Formula & Space group & Case & Functional & Remark & Result \\
\hline
Mg0.877Sn0.123O & Fm-3m & random alloy & r2SCAN meta-GGA & The cell didn't keep the structure that is given, since its atoms moved up to 1.1 Å from their sites and it was strained by 7%, so its values are those of a distorted form & mean bond length dav(Mg–O) 2.18 Å; mean bond length dav(Sn–O) 2.47 Å \\
Bi2O1.875S1.125 & No. 14 & random substitutional alloy & r2SCAN meta-GGA & The cell didn't keep the structure that is given, since its atoms moved up to 2.2 Å from their sites, so its values are those of a distorted form & mean bond length dav(Bi–O) 2.21 Å; mean bond length dav(Bi–S) 2.72 Å \\
(AlxAs1−x)2O3 (x = 0.625) & No. 167 & random substitutional alloy & r2SCAN meta-GGA & The cell didn't keep the structure that is given, since its atoms moved up to 2.1 Å from their sites, so its values are those of a distorted form; The semilocal gap was 0.09 eV narrower at other k-points than at the end members' valleys, so the gap is too wide by about that & mean bond length dav(Al–O) 1.86 Å; mean bond length dav(As–O) 1.84 Å \\